Computed values

| compound | symmetry | functional | result |
|---|---|---|---|
| tetragonal In2CdTe4 | I4/m | GGA-PBEsol | cell volume 476.3 Å³; number of formula units Z 2; volume per atom 34.02 Å³ |
| rhombohedral ordered Cs0.5K0.5O4Br0.5Cl0.5 | R3m | vdW-DF | cell volume (hexagonal axes) 670.8 Å³; number of atoms in the cell 36 |